Simulation summary

r2SCAN gives CoPd4 (space group I4/mmm) a mean atomic volume of 14.2 Å³/atom.
r2SCAN gives monoclinic CuAuSeS3 (space group #11) a Frohlich constant for electrons of 0.161, a stabilisation energy of the electron polaron of 3.1 meV, an electron polaron effective mass of 0.86 m0, a dimensionless Fröhlich hole–phonon coupling constant of 0.169, a hole polaron binding energy of 3.3 meV and a polaronic hole mass of 1.2 m0.
r2SCAN predicts that tetragonal Na2Au (space group #140) has a volumetric mass density of 5.43 g/cm³, a signed distance to the hull of all other phases (positive above) of -14 meV atom⁻¹, an energy of cohesion of 2.14 eV/atom and a density of states at the Fermi level of 0.29 per eV per atom.
r²SCAN+U gives layered LiCrO2 an energy above the convex hull of 0.0 meV atom⁻¹ and a volumetric mass density of 4.33 g/cm³.
r2SCAN gives cubic ScHf3N4 (space group #221) (remark: metallic, and in good metals electrons carry most of the heat) a κel at 300 K from the Wiedemann–Franz relation of 60 W m-1 K-1, a bulk modulus divided by modulus of rigidity of 1.46, a longitudinal sound velocity vL of 6.68 km s⁻¹, a transverse wave speed cT of 4.00 km s⁻¹, an average sound velocity of 4.42 km s⁻¹, a Debye temperature of 583 K and a minimum lattice thermal conductivity of 1.6 W m-1 K-1.
r2SCAN gives hexagonal Zr4InC2Se (space group #187) an intrinsic resistivity at 300 K of 18.7 micro-ohm cm.
r²SCAN+SOC gives orthorhombic Sr3SiP4 (space group #62) a valence-band spin-splitting energy of 0.00 meV, a spin-splitting parameter α of the valence band of 0.00 eV Å, a conduction-band spin splitting of 0.00 meV and a linear spin-splitting coefficient of the conduction band of 0.00 eV Å.
r²SCAN+rVV10 with HSE06 band edges gives a Mo3Ga (110) contact to ZnSe (110) (remark: this method failed a lab check: a barrier's change between two metals on one substrate) an n-type Schottky barrier height of 0.85 eV and a p-type Schottky barrier height of 1.49 eV.
r2SCAN predicts that tetragonal CuTlTe2 (space group #122) (under biaxial strain of -1% in the (001) plane) has a mean atomic volume of 31.2 Å³/atom.
PBEsol predicts that InAl2P2Sb (space group P3m1) has a wavenumber of the lowest-lying optical phonon at the Brillouin zone centre (negative if imaginary) of 38.74 cm-1.
r²SCAN+SOC gives monoclinic NiPd8Pt2 (space group #12) a magnetization due to electron spin of 0.33 T.
PBEsol predicts that hexagonal TiPtGe (space group #187) has a wavenumber of the lowest-lying optical phonon at the Brillouin zone centre (negative if imaginary) of 92.82 cm-1.
HSE06+SOC predicts that conduction electrons in tetragonal MgCdTe2 (space group #115) has a highest power factor normalised by the relaxation time at 600 K with a Seebeck coefficient of magnitude no less than 100 microvolts per K of 4.2 ×10¹⁰ W/(m K² s) and a highest power factor normalised by the relaxation time at 900 K with a Seebeck coefficient of magnitude no less than 100 microvolts per K of 8.7 ×10¹⁰ W/(m K² s).
HSE06 gives infinite-layer LaNiO2 (-3% biaxial strain parallel to (100), zero out-of-plane strain) an electronic DOS in a window of about ±0.2 eV centered on the Fermi energy of 0.068 states/eV per atom, a spin polarisation near the Fermi level of 67.32 % and a largest on-site spin moment of 0.984 μB.
r²SCAN+U gives monoclinic PdTiO2 (space group #6) (remark: the magnetic order is undecided) a magnetic moment per atom of 0.10 Bohr magnetons per atom.
r2SCAN predicts that orthorhombic Y5MgCo2 (space group #71) has a magnetic moment per atom of 0.00 Bohr magnetons per atom.
r2SCAN gives tetragonal Cr3MnRh4 (space group #139) a Cr 3d partial density of states at the Fermi level per eV per Cr atom of 0.91, a Mn 3d partial density of states at the Fermi level per eV per Mn atom of 0.50 and a Rh 4d partial density of states at the Fermi level per eV per Rh atom of 0.73.
r2SCAN predicts that monoclinic La3Pt2Si4 (space group #12) has a shear modulus of 51.1 GPa, an elastic modulus (E) of 131 GPa, a negative ratio of transverse to axial strain of 0.29, a volumetric mass density of 7.61 g/cm³, a bulk modulus B of 99.8 GPa and an A^U of 0.15.
r2SCAN gives rhombohedral Cs2ScPu3O12 (space group #166) an energy above the convex hull of 48 meV atom⁻¹, an energy of cohesion of 5.43 eV/atom, a volumetric mass density of 6.38 g/cm³ and a formation enthalpy with spin-orbit coupling of -2.786 eV/atom.
r²SCAN shifted to the HSE06 gap predicts that monoclinic Ba5SiO4Cl6 (space group #15) has a long-wavelength refractive index of 1.73, a high-frequency dielectric constant ε∞ of 3.00, an index of refraction n for 589 nm light of 1.75, a double refraction at long wavelengths of 0.015, a birefringence Δn at 589 nm of 0.015 and an Abbe number of 49.
HSE06 predicts that tin replacing gallium (Sn_Ga) in D03 Fe3Ga (with 25% tin) (remark: doubtful: the run may have ended in a false, metastable or unconverged electronic or spin state) has an electronic DOS in a window of about ±0.4 eV centered on the Fermi energy of 0.411 states/eV per atom, a spin polarisation near the Fermi level of -42.69 %, a total spin magnetic moment of the cell of 34.74 μB and a largest on-site spin moment of 3.141 μB.
r²SCAN+D3(BJ) gives rhombohedral Cd3ZnSe4 (space group #160) (under 1 GPa pressure) a calculated E_gap of 1.11 eV.
r2SCAN gives tetragonal NaAmO2 (space group #141) a real dielectric function ε1(633 nm) of 2.0 and an absorptive part ε2 of the complex permittivity for 633 nm light of 0.08.
r²SCAN+rVV10 predicts that Hg3ReF6 (space group C2/m) has a magnetic moment per atom of 0.20 Bohr magnetons per atom.